Computed values

* Sc2GeSe4 (P1), P1 order with 50% unlike pairs: PET-OMat-S (machine-learned potential) ΔE vs. C2/m order 3.701 meV/atom